Within r2SCAN, Pb1 Si1 Ta4 V6 (P-3m1) is found to have an electronic density of states near the Fermi level (within about 0.4 eV) of 1.025 states/eV per atom.